Simulation summary

r²SCAN gives tetragonal Fr5Pb2F9 in I4/mmm a net magnetic moment of 0.00 μB/formula unit.